Calculated properties

Within PBEsol+DMFT, MoRu6Co3 in P3m1 is found to have an electronic specific-heat coefficient γ of 58.49 mJ/(mol K²).